Computed values

| crystal | symmetry | system | functional | remark | result |
|---|---|---|---|---|---|
| BiSb3Te6 | R-3m | electrons | HSE06 + SOC | - | Seebeck coefficient α for a doping density of 1e+18/cm³ at 600 K 27 uV/K; Seebeck coefficient α for a doping density of 1e+19/cm³ at 600 K -108 uV/K; Seebeck coefficient α for a doping density of 1e+20/cm³ at 600 K -89 uV/K |
| cubic CsHgF3(100) on top of cubic Si(111) | - | - | r²SCAN+rVV10 | - | separation work 3.08 J m-2; shortest nearest-neighbor distance across the interface 1.62 Å |
| YHSe | P-6m2 | - | r²SCAN+rVV10 | - | elastic shear modulus 70 GPa; E 166 GPa |
| AgCuS | Cmcm | - | r2SCAN | - | nearest-neighbour bond length d(Cu–S) 2.26 Å; nearest-neighbour bond length d(Ag–S) 2.45 Å |
| C6H14N2 | P21/c | (001)-plane biaxial strain: +1.5% | r²SCAN+D3(BJ)-ATM | - | harmonic average of the effective mass of holes over crystal directions 2.317 m_0 |
| C10H8AgN3O2 | P2/c | hole transport | r²SCAN + SOC | The undoped crystal's own electrons and holes change the coefficient by 10 μV/K or more up to 10¹⁹ per cm³ at 900 K, and the second set's often at heavier doping and lower temperature too. Those values hang on the gap, and on giving electrons and holes the same relaxation time. r2SCAN usually makes a gap too narrow. HSE06 gives these bands a gap of 2.16 eV | Seebeck coefficient α for a doping density of 1e+18/cm³ at 600 K 740 uV/K; Seebeck coefficient α for a doping density of 1e+19/cm³ at 600 K 542 uV/K; Seebeck coefficient α for a doping density of 1e+20/cm³ at 600 K 344 uV/K; Seebeck coefficient α for a doping density of 1e+21/cm³ at 600 K 145 uV/K |
| GaSbSSe3 | P1 | - | PBEsol | doubtful | direction-averaged optical dielectric constant 9.647; zero-frequency electronic refractive index (directional average) 3.106 |
| AgRhO3 | Pmma | - | r2SCAN | - | electron occupation of the 4d subshell per silver atom 9.5; centroid of the occupied Ag 4d PDOS (E_F = 0) -3.18 eV; electron occupation of the 4d subshell per rhodium atom 6.9; centroid of the occupied Rh 4d PDOS (E_F = 0) -3.31 eV; electron occupation of the 2p subshell per oxygen atom 4.8; centroid of the occupied O 2p PDOS (E_F = 0) -3.97 eV |